Calculated properties

We ran r2SCAN+rVV10 on indium(I) chloride [P4/nmm] and found that its cell volume (4 atoms) is 113.7 Å³.
When MgRaSi [P4/nmm] is calculated with r2SCAN meta-GGA, the conventional cell volume (Z = 2) is 180.1 Å³.
We ran r2SCAN meta-GGA on Mn3IrH [P-4m2] and found that its volume of the conventional unit cell is 57.55 Å³ and its number of formula units Z is 1.
When PtSi2Ti [Pmc2_1] is calculated with DFT (PBE), the volume of the conventional unit cell (8 atoms) is 119.8 Å³.